Zn5Be2S4Se3 in R3m was studied in r2SCAN, where its hole conductivity effective mass (directional harmonic mean) equals 0.453 m₀.
Within r2SCAN+rVV10, sodium rubidium sulfide (NaRbS) in P4_2/mmc is found to have a hole conductivity effective mass (directional harmonic mean) of 2.435 m₀.
mercury cadmium oxide (HgCd3O4) in Pmmm was studied in r2SCAN, where its cell volume per atom equals 13 Å³ per atom.
Within r2SCAN+U, barium titanium oxide (Ba2Ti6O13) in C2/m is found to have a G-modulus of 70 GPa and a Young's modulus of 178 GPa.